Computed values

We ran WC on BaZnO2 (barium zincate) [Cmcm, orthorhombic] and found that its energy of formation is -2.23 eV per atom.
We ran r2SCANh on Sr3Zr2O7 [I4/mmm, tetragonal] and found that its net moment is 0.00 μB per atom.
We ran DFT (r2SCAN) on a statistically disordered mixed crystal of Mo0.375Sc0.625N [Fm-3m, cubic] and found that its energy of formation is -1.54 eV per atom.
When LiTlZrF6 [P-31c, trigonal] is calculated with r2SCAN with spin–orbit coupling, the r2SCAN gap with the coupling is 5.61 eV.